Simulation summary

r²SCAN+rVV10 run on cattiite (Mg₃(PO₄)₂·22H₂O) finished: mean Bader basin volume (Mg) = 4.6 Å³, mean Bader basin volume (H) = 1.7 Å³, mean Bader basin volume (P) = 2.8 Å³, mean Bader basin volume (O) = 17.7 Å³
Boltzmann equation in r²SCAN, with Al's mass set to 65.4 run on Zn₂AlO₂N (Cmc2₁), temperature: 300, grain: 20, mass of: Al, mass: 65.4 finished: mean lattice thermal conductivity in grains of 20 nm at 300 K by the Boltzmann equation in r2SCAN, with one element's mass changed = 5.64 W/(m K)